DFT results

compound, space group, method, remark, result
Mg2SnBi4, R3m, r²SCAN, -, "unit cell volume (hexagonal axes, 21 atoms) 665.5 Å³"
Cs2AgGaF6, Fm-3m, MACE-MPA-0 (machine-learned potential), -, unit cell volume 726.8 Å³; number of atoms in the cell 40
NiAu8, I4/mmm, EAM (force field), -, unit cell volume 294.7 Å³; number of formula units Z 2
NaMo2O4, Pm, GGA-PBEsol, -, unit cell volume 83.16 Å³; number of atoms in the cell 7
Sr5LaAg6, Immm, r²SCAN, -, unit cell volume 700.1 Å³; number of formula units Z 2
In2ScTi5Ag4, I4/mmm, GGA-PBEsol, -, unit cell volume (Z = 2) 421.4 Å³
MgAl2Ge2O8, P-1, r2SCAN+rVV10, -, unit cell volume 657.8 Å³; number of formula units Z 4; volume per atom 12.65 Å³
Y5CSe4, I4/m, GGA-PBEsol, -, unit cell volume 435.1 Å³; number of atoms in the cell 20
CsRbGeF4Br2, I-4m2, DFT-LDA, -, unit cell volume 434.7 Å³; number of atoms in the cell 18; volume per atom 24.15 Å³
La5Pb2O12, C2/m, GGA-PBEsol, -, unit cell volume (Z = 2) 613.6 Å³
LaScC2, C2/m, r2SCAN+rVV10, -, unit cell volume 283.8 Å³; number of atoms in the cell 16
germanium carbide, Iba2, r²SCAN, -, unit cell volume 184.9 Å³; number of atoms in the cell 16
Lu3Sb2S, P-3m1, HISS, -, unit cell volume (6 atoms) 150.7 Å³
RhSn, Pm-3m, GGA-PBEsol, -, unit cell volume (Z = 1) 33.45 Å³
β-RbCrCl3, -, MACE-MPA-0 (machine-learned potential), not the ground state, unit cell volume 571.4 Å³; number of formula units Z 4
AlO(OH), Pmn21, r²SCAN, -, unit cell volume 56.40 Å³; number of atoms in the cell 8; volume per atom 7.050 Å³
AgTaTeO6, Imma, r²SCAN, -, unit cell volume 542.9 Å³; number of atoms in the cell 36
Ni4AgCuIn2, Pm, GGA-PBEsol, -, unit cell volume (8 atoms) 107.8 Å³
SnGe4C, Cm, GGA-PBEsol, -, unit cell volume 495.8 Å³; number of formula units Z 4
RuCrP2, Pmc2_1, SevenNet-0 (machine-learned potential), -, unit cell volume (Z = 2) 101.1 Å³
TiWB4, Immm, r²SCAN, -, unit cell volume 102.6 Å³; number of formula units Z 2; volume per atom 8.550 Å³
LiN3, R-3m, MS-PBEl, -, "unit cell volume (hexagonal axes, Z = 3) 138.8 Å³"
MgTe, F-43m, PET-MAD-S 1.6 (machine-learned potential), -, unit cell volume 269.8 Å³; number of atoms in the cell 8
Nb2VSnSe8, P3m1, rev-vdW-DF2, -, unit cell volume (Z = 1) 272.8 Å³; volume per atom 22.73 Å³